Calculated properties

| formula | space group | theory | result |
|---|---|---|---|
| Mn₅SnCl₁₂ (manganese tin chloride) | C2/m, no. 12 | r²SCAN+U+rVV10 | band centre from the valence band top (filled shells, Cl 3p) -3.07 eV |
| BaPb2MnSe4 | Cmcm | r²SCAN+rVV10 | band centre from the valence band top (filled shells, Mn 3d) -3.30 eV; electrons per atom (filled shells, Se 4p) 4.9; band centre from the valence band top (filled shells, Se 4p) -2.54 eV |
| Ca₃Ga₂As₄ (calcium gallium arsenide) | Pnnm, no. 58 | r2SCAN | band centre from the valence band top (filled shells, As 4p) -2.29 eV |
| SrGa₂Te₄ (strontium gallium telluride) | I422, no. 97 | r²SCAN+rVV10 | band centre from the valence band top (filled shells, Te 5p) -1.99 eV |
| RbNaTlSb | R3m | r²SCAN+rVV10 | band centre from the valence band top (filled shells, Sb 5s) -8.29 eV; electrons per atom (filled shells, Sb 5p) 4.1; band centre from the valence band top (filled shells, Sb 5p) -1.21 eV |
| K₂Np₂VS₆ (potassium neptunium vanadium sulfide) | C2/m, no. 12 | r²SCAN+rVV10 | band centre from the valence band top (filled shells, V 3d) -1.21 eV; electrons per atom (filled shells, S 3p) 4.7; band centre from the valence band top (filled shells, S 3p) -2.92 eV |
| KTlHg₂Cl₆ (potassium thallium mercury chloride) | C2/c, no. 15 | r²SCAN+rVV10 | band centre from the valence band top (filled shells, Hg 5d) -5.57 eV; electrons per atom (filled shells, Cl 3p) 5.6; band centre from the valence band top (filled shells, Cl 3p) -1.76 eV |
| Br₄Cl₂K₂Th | C2/m, no. 12 | r²SCAN+rVV10 | band centre from the valence band top (filled shells, Br 4p) -1.01 eV; electrons per atom (filled shells, Cl 3p) 5.5; band centre from the valence band top (filled shells, Cl 3p) -1.57 eV |
| Cs₂Li₂SnBr₆ (cesium lithium tin bromide) | C2/m, no. 12 | r²SCAN+rVV10 | band centre from the valence band top (filled shells, Br 4p) -2.09 eV |
| CsRbTiSe2S | C2/m | r²SCAN+rVV10 | band centre from the valence band top (filled shells, Se 4p) -1.34 eV; electrons per atom (filled shells, S 3p) 4.9; band centre from the valence band top (filled shells, S 3p) -1.33 eV |
| C₁₄H₁₂Cl₂Te₂ | C2/c, no. 15 | r²SCAN+rVV10 | band centre from the valence band top (filled shells, Te 5p) -1.84 eV; electrons per atom (filled shells, Cl 3p) 5.2; band centre from the valence band top (filled shells, Cl 3p) -3.19 eV |
| BiPo₂Tl | R3̄m, no. 166 | r²SCAN+rVV10 | band centre from the valence band top (filled shells, Bi 6p) -3.21 eV; electrons per atom (filled shells, Po 6p) 4.2; band centre from the valence band top (filled shells, Po 6p) -2.20 eV |
| LuTa₆Cl₁₈ (lutetium tantalum chloride) | R3̄, no. 148 | r²SCAN+rVV10 | band centre from the valence band top (filled shells, Cl 3p) -4.71 eV |
| Cs₂KCeBr₆ (cesium potassium cerium bromide) | Fm3̄m, no. 225 | r²SCAN+U | band centre from the valence band top (filled shells, Ce 4f) -0.18 eV; electrons per atom (filled shells, Br 4p) 5.6; band centre from the valence band top (filled shells, Br 4p) -2.41 eV |
| K₂NaTlBr₄ (potassium sodium thallium bromide) | P2/m, no. 10 | r²SCAN+rVV10 | band centre from the valence band top (filled shells, Br 4p) -1.61 eV |
| Mn₂HfTe₄ (manganese hafnium telluride) | C2/m, no. 12 | r²SCAN+rVV10 | band centre from the valence band top (filled shells, Te 5p) -2.95 eV |
| Ba₃CeMnS₆ (barium cerium manganese sulfide) | R3̄c, no. 167 | r²SCAN+rVV10 | band centre from the valence band top (filled shells, Mn 3d) -3.09 eV; electrons per atom (filled shells, S 3p) 5.1; band centre from the valence band top (filled shells, S 3p) -2.62 eV |
| Li3TlTiSe4 | P-43m | r²SCAN+rVV10 | band centre from the valence band top (filled shells, Se 4p) -1.30 eV |
| tetragonal rubidium hexaiodotellurate | P4/mnc, no. 128 | r²SCAN+rVV10 | band centre from the valence band top (filled shells, I 5p) -1.37 eV |
| Sr2CuNpS5 | Cmc21 | r2SCAN | band centre from the valence band top (filled shells, S 3p) -2.48 eV |
| Lu₂FeS₄ (lutetium iron sulfide) | Fd3̄m, no. 227 | r2SCAN | band centre from the valence band top (filled shells, S 3p) -3.31 eV |
| BaLaCuS₃ (barium lanthanum copper sulfide) | Pnma, no. 62 | r²SCAN+rVV10 | band centre from the valence band top (filled shells, Cu 3d) -1.61 eV; electrons per atom (filled shells, S 3p) 5.0; band centre from the valence band top (filled shells, S 3p) -2.53 eV |
| CrGeSe₃ | R3̄, no. 148 | r²SCAN+rVV10 | band centre from the valence band top (filled shells, Se 4p) -2.54 eV |
| LiInTeSe | Cc | r²SCAN+rVV10 | band centre from the valence band top (filled shells, Te 5p) -1.54 eV; electrons per atom (filled shells, Se 4p) 4.8; band centre from the valence band top (filled shells, Se 4p) -2.06 eV |